AlKSe2 in C2/c by r2SCAN+rVV10 → unit cell volume 464.6 Å³, number of atoms in the cell 16
CuAl in Fd-3m by PET-MAD-S 1.6 (machine-learned potential) → unit cell volume (32 atoms) 427.1 Å³, volume per atom 13.35 Å³
Ac3Sr in Pm-3m by PBE → unit cell volume 186.0 Å³, number of formula units Z 1
BiSbO4 in Cmmm by LDA → unit cell volume (Z = 2) 171.0 Å³, volume per atom 14.25 Å³
AuCuO2 in P-3m1 by PBEsol → unit cell volume (Z = 1) 44.22 Å³
CaSb2VO6 in R3 by PBE+U → unit cell volume (hexagonal axes) 459.0 Å³, number of formula units Z 3, volume per atom 15.30 Å³
MoNi3 in P63/mmc by PBEsol → unit cell volume (Z = 2) 91.77 Å³, volume per atom 11.47 Å³
MoVGe4 in Cmmm by OFR2 → unit cell volume (Z = 2) 176.1 Å³